First-principles data

Compound & Symmetry & System & Theory & Remark & Result \\
\hline
GaPtSi & F$\bar{4}$3m & - & DFT-r2SCAN & - & Pt–Ga nearest-neighbor distance 2.53 Å; Pt–Si nearest-neighbor distance 2.53 Å \\
CaO$_9$Ti$_4$ & P4/n & holes & r2SCAN with spin–orbit coupling & - & Seebeck coefficient at 900 K and a carrier concentration of 1e+18 cm⁻³ 841 μV K⁻¹; Seebeck coefficient at 900 K and a carrier concentration of 1e+19 cm⁻³ 643 μV K⁻¹; Seebeck coefficient at 900 K and a carrier concentration of 1e+20 cm⁻³ 444 μV K⁻¹; Seebeck coefficient at 900 K and a carrier concentration of 1e+21 cm⁻³ 244 μV K⁻¹ \\
Sc$_2$Te & I4/mmm & biaxially strained by -3% in the (001) plane & DFT-PBEsol & - & V/N 21.0 A^3/atom \\
Ba3P2O8 & R-3m & - & r2SCAN+D3(BJ)-ATM & - & calculated band gap E$_g$ 5.93 eV \\
GaInSTe$_3$Zn & P1 & - & r2SCAN and r2SCAN+rVV10 & - & low-frequency dielectric constant 11.1 \\
Si$_2$Sr$_2$Zn & C2/m & - & DFT-r2SCAN & - & local magnetic moment on Zn 0.03 Bohr magnetons \\
Nb$_2$NiSi$_2$ & Immm & - & MACE-MPA-0 (machine-learned potential) & - & isotropic shear modulus μ (Hill approximation) 129.0 GPa; aggregate Young's modulus Y (VRH) 323.1 GPa; Hill-averaged Poisson ratio 0.252; polycrystalline longitudinal sound velocity 7.441 km/s; aggregate shear-wave velocity V$_S$ 4.284 km/s; Θ$_D$ (elastic) 584.9 K \\
C$_{13}$H$_{15}$NO$_5$S & P$\bar{1}$ & - & r2SCAN+rVV10 & - & electron eff. mass (11° off the (100) normal) 1.2 m0; electron effective mass m$_e$* at 3° from c 3.7 m0; m$_e$* at 2° from the (010) plane normal 38 m0 \\
Hf$_5$Sn$_3$ & P6$_3$/mcm & - & r2SCAN, harmonic & - & maximum phonon energy ħω_max (r²SCAN) 228 cm^-1; r2SCAN minimum phonon frequency ω$_{min}$ over cell-doubling modes (< 0 if imaginary) 37 cm^-1; upper bound of the lowest-frequency phonon gap divided by its lower bound (r²SCAN calculation, 1 without a gap) 1.00 \\
CdIn$_2$Zr$_5$ & I4/mmm & - & PET-OMat-S (machine-learned potential) & - & minimum optical phonon frequency ω$_{min}$ at the Γ point (imaginary modes negative) 88.49 cm^-1 \\
Hf$_4$Se & - & (100)-oriented film, approximately 8 Å thick, with Sn on the outermost Hf sites & DFT-HSE06 & - & WF 4.55 eV \\
La$_3$NPtTe & P2$_1$/m & - & r2SCAN+rVV10 & - & CIELAB lightness 57; redness (a*) -2; b* (CIELAB color) -6; colour coordinate C* (CIELAB) 6 \\
Ge4Se3S & P-1 & Hf on Ge's site, site 2i at 0.24 0.62 0.62, in the growth that favours it most & r2SCAN+rVV10 with HSE06 band edges & further charges may be stable & formation energy with the Fermi level at midgap 2.93 eV \\
Cl$_8$Fe$_2$Mg & C2/m & - & r2SCAN+U+rVV10 & - & E$_{hull}$ 62 meV per atom; mass density 2.47 g/cm^3 \\
NbRhTa$_4$ & Cmmm & - & DFT-r2SCAN & - & ρλ figure of merit along the worst transport axis 19.0 ×10⁻¹⁶ Ω m² \\
PdSnY & P$\bar{6}$2m & - & DFT-r2SCAN & - & mean Bader charge on yttrium atoms 1.69 e; mean Bader charge on palladium atoms -1.36 e; mean Bader charge on tin atoms -0.33 e \\